Simulation summary

Task: estimate the rVV10 result for BiIn3S2Te4 in R3m, no. 160.
Answer: cell volume (hexagonal axes) 903.9 Å³ and number of formula units Z 3

Q: What does r²SCAN+SOC give for Bi2In2Sn in C2/m, no. 12?
A: The cell volume is 601.2 Å³ and the number of atoms in the cell is 20.

Task: estimate the r²SCAN+U+rVV10 result for O2SnV in P1, no. 1.
Answer: conventional cell volume 938.2 Å³, number of atoms in the cell 64 and volume per atom 14.66 Å³

Task: estimate the r²SCAN result for LiSH in Ama2.
Answer: cell volume (12 atoms) 188.8 Å³

Task: estimate the r²SCAN result for Li2O5SiTi in P4/nmm, no. 129.
Answer: unit cell volume 181.4 Å³ and number of formula units Z 2

Q: What does AM05 give for GeTi3 in Pm-3m, no. 221?
A: The cell volume is 62.03 Å³, the number of formula units Z is 1 and the volume per atom is 15.51 Å³.

Q: What does r²SCAN+U give for CoPO4·H2O in C2/c, no. 15?
A: The volume of the conventional unit cell (Z = 4) is 347.8 Å³.

Q: What does r²SCAN give for cubic O2Sn in Pa-3, no. 205?
A: The conventional cell volume is 132.7 Å³ and the number of atoms in the cell is 12.

Q: What does LDA give for Ge3Si3Sn2 in Amm2, no. 38?
A: The volume of the conventional unit cell is 382.1 Å³ and the number of formula units Z is 2.

Q: What does PET-OMat-S (machine-learned potential) give for Ca3NiPd in P21/m, no. 11?
A: The volume of the conventional unit cell (10 atoms) is 253.2 Å³.

Q: What does r²SCAN give for AgInNi4 in F-43m, no. 216?
A: The volume of the conventional unit cell is 314.6 Å³, the number of atoms in the cell is 24 and the volume per atom is 13.11 Å³.

Task: estimate the PBEsol result for Mg3Be2Se4Te in Imm2.
Answer: unit cell volume (20 atoms) 459.3 Å³

Q: What does PBEsol give for Hf2TiZrO8 in P-42m?
A: The unit cell volume is 127.9 Å³ and the number of formula units Z is 1.

Task: estimate the rSCAN result for Ag2CdMg in Fm-3m, no. 225.
Answer: volume of the unit cell 292.6 Å³ and number of formula units Z 4

Q: What does LDA give for PbS6Sr5 in P-31m, no. 162?
A: The unit cell volume (12 atoms) is 315.3 Å³ and the volume per atom is 26.28 Å³.

Q: What does r²SCAN+rVV10 give for Ge2S6Si in Fdd2, no. 43?
A: The volume of the conventional unit cell (Z = 8) is 1640 Å³.

Task: estimate the r²SCAN result for OsRe5Zr3 in R-3, no. 148.
Answer: volume of the unit cell (hexagonal axes, Z = 12) 1862 Å³ and volume per atom 17.24 Å³

Q: What does r²SCAN+rVV10 give for AgAs2AuTe2 in C2, no. 5?
A: The unit cell volume (24 atoms) is 613.0 Å³ and the volume per atom is 25.54 Å³.

Task: estimate the r²SCAN+U result for LaV3O6 in P21/c.
Answer: conventional cell volume (Z = 8) 926.4 Å³ and volume per atom 11.58 Å³

Q: What does PET-MAD-S 1.6 (machine-learned potential) give for KRhS2 in R-3m, no. 166?
A: The cell volume V (hexagonal axes) is 239.3 Å³ and the number of formula units Z is 3.

Task: estimate the BLYP result for AgCu5Sn2 in Pmm2, no. 25.
Answer: cell volume V (Z = 1) 134.4 Å³ and volume per atom 16.79 Å³

Task: estimate the r²SCAN result for Ba2CrO6Pa in P4/mbm, no. 127.
Answer: unit cell volume 294.2 Å³ and number of formula units Z 2

Q: What does r²SCAN+D3(BJ) give for N in Immm?
A: The conventional cell volume is 79.74 Å³ and the number of atoms in the cell is 4.

Task: estimate the PBE result for MgSiO3 in C2/m.
Answer: volume of the conventional unit cell (Z = 4) 207.6 Å³